First-principles data

cubic magnesium sulfide (100)/pyroxene-type BiGaO3(100) heterojunction, fit 2 | r2SCAN+rVV10 with HSE06 band edges | VBO (MgS − BiGaO3): 1.11 eV | CBO (MgS − BiGaO3): 2.00 eV
Fm-3m KCl(100) on I-42d AgAlTe2(110) | r2SCAN+rVV10 with HSE06 band edges | VBO (KCl − AgAlTe2): -2.70 eV | CBO (KCl − AgAlTe2): 1.93 eV